[PET-MAD-S 1.6 (machine-learned potential)] silver gold aluminum oxide AgAuAl2O4 (P-6m2): C44 = 25.39 GPa, isotropic Poisson ratio (VRH) = 0.323
[PET-OMat-S (machine-learned potential)] CrCo5Ga4 (P4/mmm): C44 = 106.6 GPa, isotropic Poisson ratio (VRH) = 0.319, isotropic aggregate V_P = 5.586 km s⁻¹, S-wave velocity of the polycrystalline material = 2.881 km s⁻¹, elastic Debye temperature θ_D = 420.4 K
[MACE-MPA-0 (machine-learned potential)] intermetallic GdTi2Mn3 (P4/mmm) (remark: not the ground state): C44 = 31.13 GPa, isotropic Poisson ratio (VRH) = 0.274, isotropic aggregate V_P = 4.101 km s⁻¹, S-wave velocity of the polycrystalline material = 2.288 km s⁻¹, elastic Debye temperature θ_D = 300.9 K
[SevenNet-l3i5 (machine-learned potential)] intermetallic CaLaCd (I4mm) (remark: doubtful: it relaxed to a cell whose proportions differ from the given one's by over 8%): C44 = 18.96 GPa, isotropic Poisson ratio (VRH) = 0.317, isotropic aggregate V_P = 3.127 km s⁻¹, S-wave velocity of the polycrystalline material = 1.619 km s⁻¹, elastic Debye temperature θ_D = 168.4 K
[PET-MAD-S 1.6 (machine-learned potential)] MgZn3SeTe3 (P3m1): C44 = 15.97 GPa, isotropic Poisson ratio (VRH) = 0.301, isotropic aggregate V_P = 3.801 km s⁻¹, S-wave velocity of the polycrystalline material = 2.028 km s⁻¹, elastic Debye temperature θ_D = 221.4 K
[PET-OMAD-S (machine-learned potential)] Sc3C2 (R-3c): C44 = 83.49 GPa, isotropic Poisson ratio (VRH) = 0.266, isotropic aggregate V_P = 8.074 km s⁻¹, S-wave velocity of the polycrystalline material = 4.556 km s⁻¹, elastic Debye temperature θ_D = 613.2 K
[SevenNet-0 (machine-learned potential)] TaWCN (P-6m2): C44 = 61.50 GPa, isotropic Poisson ratio (VRH) = 0.365, isotropic aggregate V_P = 5.586 km s⁻¹, S-wave velocity of the polycrystalline material = 2.572 km s⁻¹, elastic Debye temperature θ_D = 387.9 K
[MACE-MPA-0 (machine-learned potential)] BaLaV2O5 (P4/mmm): C44 = 38.78 GPa, isotropic Poisson ratio (VRH) = 0.332, isotropic aggregate V_P = 5.436 km s⁻¹, S-wave velocity of the polycrystalline material = 2.729 km s⁻¹, elastic Debye temperature θ_D = 375.7 K
[SevenNet-l3i5 (machine-learned potential)] strontium lead fluoride SrPbF6 (R-3): C44 = 6.16 GPa, isotropic Poisson ratio (VRH) = 0.373, isotropic aggregate V_P = 2.529 km s⁻¹, S-wave velocity of the polycrystalline material = 1.136 km s⁻¹, elastic Debye temperature θ_D = 156.7 K
[EAM (force field)] intermetallic Pt2Ag3 (I4/mmm): C44 = 57.42 GPa, isotropic Poisson ratio (VRH) = 0.357, isotropic aggregate V_P = 3.751 km s⁻¹, S-wave velocity of the polycrystalline material = 1.770 km s⁻¹, elastic Debye temperature θ_D = 236.9 K
[PET-OMat-S (machine-learned potential)] intermetallic Sc4Pt2PdCu (R-3m): C44 = 34.29 GPa, isotropic Poisson ratio (VRH) = 0.349, isotropic aggregate V_P = 4.424 km s⁻¹, S-wave velocity of the polycrystalline material = 2.128 km s⁻¹, elastic Debye temperature θ_D = 272.6 K
[SevenNet-0 (machine-learned potential)] intermetallic YSc2Pd3 (P4/mmm): C44 = 22.25 GPa, isotropic Poisson ratio (VRH) = 0.427, isotropic aggregate V_P = 4.187 km s⁻¹, S-wave velocity of the polycrystalline material = 1.496 km s⁻¹, elastic Debye temperature θ_D = 188.0 K